Calculated properties

monoclinic Al2InSb3 in Cc, No. 9 was studied in r2SCAN+rVV10, where its EFG V_zz (In) equals 0.67 ×10²¹ V/m², its In-site field-gradient asymmetry parameter equals 0.92, its abs(C_Q) for In equals 12.5 MHz and its highest ν_NQR(In) equals 1.93 MHz.
Within DFT (r2SCAN), monoclinic FO4OsRb in C2/m, No. 12 is found to have an EFG V_zz (Rb) of -2.98 ×10²¹ V/m², a Rb-site field-gradient asymmetry parameter of 0.73, an abs(C_Q) for Rb of 9.62 MHz, a highest ν_NQR(Rb) of 5.23 MHz, an EFG V_zz (F) of 11.5 ×10²¹ V/m² and a F-site field-gradient asymmetry parameter of 0.06.
rhombohedral ScTe2Y in R3m, No. 160 was studied in r2SCAN+rVV10, where its EFG V_zz (Y) equals -0.38 ×10²¹ V/m², its Y-site field-gradient asymmetry parameter equals 0.00, its EFG V_zz (Sc) equals -0.79 ×10²¹ V/m², its Sc-site field-gradient asymmetry parameter equals 0.00, its abs(C_Q) for Sc equals 4.22 MHz and its highest ν_NQR(Sc) equals 0.904 MHz.
Mg2CoIn8 in P4/mmm was studied in DFT (r2SCAN), where its EFG V_zz (Mg) equals 0.53 ×10²¹ V/m², its Mg-site field-gradient asymmetry parameter equals 0.00, its abs(C_Q) for Mg equals 2.53 MHz, its highest ν_NQR(Mg) equals 0.759 MHz, its EFG V_zz (Co) equals 1.15 ×10²¹ V/m² and its Co-site field-gradient asymmetry parameter equals 0.00.
Within DFT (r2SCAN), monoclinic Al2GeO6Pb in C2/c, No. 15 is found to have an EFG V_zz (Pb) of -18.9 ×10²¹ V/m², a Pb-site field-gradient asymmetry parameter of 0.07, an EFG V_zz (Al) of 1.37 ×10²¹ V/m², an Al-site field-gradient asymmetry parameter of 0.98, an abs(C_Q) for Al of 4.86 MHz and a highest ν_NQR(Al) of 1.29 MHz.
Within r2SCAN+U, GaCrNbO6 in P42nm is found to have an EFG V_zz (Ga) of 1.83 ×10²¹ V/m², a Ga-site field-gradient asymmetry parameter of 0.32, an abs(C_Q) for Ga of 7.57 MHz, a highest ν_NQR(Ga) of 3.85 MHz, an EFG V_zz (Cr) of -8.27 ×10²¹ V/m² and a Cr-site field-gradient asymmetry parameter of 0.42.
tetragonal PdPt4Sb3Sr2 in P-4m2, No. 115 was studied in DFT (r2SCAN), where its EFG V_zz (Sr) equals -0.55 ×10²¹ V/m², its Sr-site field-gradient asymmetry parameter equals 0.18, its abs(C_Q) for Sr equals 4.04 MHz, its highest ν_NQR(Sr) equals 0.672 MHz and its Pd-site field-gradient asymmetry parameter equals 0.00.
Within DFT (r2SCAN), trigonal Ba2C2Ni in P-3m1, No. 164 is found to have an EFG V_zz (Ba) of 9.05 ×10²¹ V/m², a Ba-site field-gradient asymmetry parameter of 0.00, an abs(C_Q) for Ba of 51.6 MHz, a highest ν_NQR(Ba) of 25.8 MHz, an EFG V_zz (Ni) of -7.56 ×10²¹ V/m² and a Ni-site field-gradient asymmetry parameter of 0.00.
Within DFT (r2SCAN), tetragonal GaNbTa2 in P4/mmm, No. 123 is found to have an EFG V_zz (Ta) of -4.40 ×10²¹ V/m², a Ta-site field-gradient asymmetry parameter of 0.00, an abs(C_Q) for Ta of 337 MHz, a highest ν_NQR(Ta) of 72.3 MHz, an EFG V_zz (Nb) of 5.37 ×10²¹ V/m² and a Nb-site field-gradient asymmetry parameter of 0.00.
Ca2ZrS4 in Pbam was studied in DFT (r2SCAN), where its EFG V_zz (Ca) equals 2.15 ×10²¹ V/m², its Ca-site field-gradient asymmetry parameter equals 0.71, its abs(C_Q) for Ca equals 2.12 MHz, its highest ν_NQR(Ca) equals 0.431 MHz, its EFG V_zz (Zr) equals -6.36 ×10²¹ V/m² and its Zr-site field-gradient asymmetry parameter equals 0.31.
CsYHgF6 in Imma was studied in DFT (r2SCAN), where its EFG V_zz (Cs) equals -2.02 ×10²¹ V/m², its Cs-site field-gradient asymmetry parameter equals 0.25, its abs(C_Q) for Cs equals 0.168 MHz, its highest ν_NQR(Cs) equals 0.036 MHz, its EFG V_zz (Y) equals -4.38 ×10²¹ V/m² and its Y-site field-gradient asymmetry parameter equals 0.62.
Within r2SCAN+rVV10, orthorhombic InNaTe in Cmcm, No. 63 is found to have an EFG V_zz (Na) of 0.20 ×10²¹ V/m², a Na-site field-gradient asymmetry parameter of 0.67, an abs(C_Q) for Na of 0.503 MHz, a highest ν_NQR(Na) of 0.269 MHz, an EFG V_zz (In) of -19.4 ×10²¹ V/m² and an In-site field-gradient asymmetry parameter of 0.72.
Within DFT (r2SCAN), tetragonal Ba2Ge3PdZn4 in P-4m2, No. 115 is found to have an EFG V_zz (Ba) of -2.75 ×10²¹ V/m², a Ba-site field-gradient asymmetry parameter of 0.73, an abs(C_Q) for Ba of 15.7 MHz, a highest ν_NQR(Ba) of 8.50 MHz, an EFG V_zz (Pd) of 10.3 ×10²¹ V/m² and a Pd-site field-gradient asymmetry parameter of 0.00.
Within r2SCAN+rVV10, rhombohedral Ca2Cl6NaTl in R3, No. 146 is found to have an EFG V_zz (Na) of 0.20 ×10²¹ V/m², a Na-site field-gradient asymmetry parameter of 0.00, an abs(C_Q) for Na of 0.507 MHz, a highest ν_NQR(Na) of 0.254 MHz, an EFG V_zz (Tl) of 8.60 ×10²¹ V/m² and a Tl-site field-gradient asymmetry parameter of 0.00.
monoclinic Cu3NiO9P2 in P21/c, No. 14 was studied in r2SCAN+U, where its EFG V_zz (Ni) equals 1.70 ×10²¹ V/m², its Ni-site field-gradient asymmetry parameter equals 0.24, its abs(C_Q) for Ni equals 6.68 MHz and its highest ν_NQR(Ni) equals 3.37 MHz.
Within DFT (r2SCAN), orthorhombic AmCsLiO3 in Cmcm, No. 63 is found to have an EFG V_zz (Cs) of 10.5 ×10²¹ V/m², a Cs-site field-gradient asymmetry parameter of 0.36, an abs(C_Q) for Cs of 0.871 MHz, a highest ν_NQR(Cs) of 0.184 MHz, an EFG V_zz (Li) of 0.15 ×10²¹ V/m² and a Li-site field-gradient asymmetry parameter of 0.63.
AgMoTeO6 in P-31c was studied in DFT (r2SCAN), where its EFG V_zz (Te) equals 3.09 ×10²¹ V/m², its Te-site field-gradient asymmetry parameter equals 0.64, its EFG V_zz (O) equals 8.11 ×10²¹ V/m², its O-site field-gradient asymmetry parameter equals 0.69, its abs(C_Q) for O equals 5.02 MHz and its highest ν_NQR(O) equals 1.40 MHz.
Within DFT (r2SCAN), trigonal Na2O6PdTe in P-31c, No. 163 is found to have an EFG V_zz (O) of -13.0 ×10²¹ V/m², an O-site field-gradient asymmetry parameter of 0.65, an abs(C_Q) for O of 8.03 MHz and a highest ν_NQR(O) of 2.25 MHz.
trigonal F6HgMgPb in P-31c, No. 163 was studied in DFT (r2SCAN), where its EFG V_zz (F) equals -5.88 ×10²¹ V/m² and its F-site field-gradient asymmetry parameter equals 0.72.
Within DFT (r2SCAN), monoclinic F7NbSr in P21/m, No. 11 is found to have an EFG V_zz (Sr) of 1.59 ×10²¹ V/m², a Sr-site field-gradient asymmetry parameter of 0.82, an abs(C_Q) for Sr of 11.7 MHz, a highest ν_NQR(Sr) of 1.84 MHz, an EFG V_zz (Nb) of -3.44 ×10²¹ V/m² and a Nb-site field-gradient asymmetry parameter of 0.27.
Within DFT (r2SCAN), La2ZrIr4Ga3 in P-4m2 is found to have an EFG V_zz (La) of -2.61 ×10²¹ V/m², a La-site field-gradient asymmetry parameter of 0.35, an abs(C_Q) for La of 13.0 MHz, a highest ν_NQR(La) of 2.75 MHz, an EFG V_zz (Zr) of 3.56 ×10²¹ V/m² and a Zr-site field-gradient asymmetry parameter of 0.00.
orthorhombic AuPdSc in Cmcm, No. 63 was studied in DFT (r2SCAN), where its EFG V_zz (Sc) equals 1.98 ×10²¹ V/m², its Sc-site field-gradient asymmetry parameter equals 0.73, its abs(C_Q) for Sc equals 10.5 MHz, its highest ν_NQR(Sc) equals 2.13 MHz, its EFG V_zz (Pd) equals 6.05 ×10²¹ V/m² and its Pd-site field-gradient asymmetry parameter equals 0.63.
Within DFT (r2SCAN), Hf2ZrRh4Si4 in Immm is found to have an EFG V_zz (Hf) of -6.13 ×10²¹ V/m², a Hf-site field-gradient asymmetry parameter of 0.83, an abs(C_Q) for Hf of 499 MHz, a highest ν_NQR(Hf) of 99.1 MHz, an EFG V_zz (Zr) of -4.61 ×10²¹ V/m² and a Zr-site field-gradient asymmetry parameter of 0.64.
triclinic Ag2CsP2Se6 in P-1, No. 2 was studied in r2SCAN+rVV10, where its EFG V_zz (Cs) equals -4.79 ×10²¹ V/m², its Cs-site field-gradient asymmetry parameter equals 0.94, its abs(C_Q) for Cs equals 0.397 MHz, its highest ν_NQR(Cs) equals 0.077 MHz, its EFG V_zz (Ag) equals 6.39 ×10²¹ V/m² and its Ag-site field-gradient asymmetry parameter equals 0.98.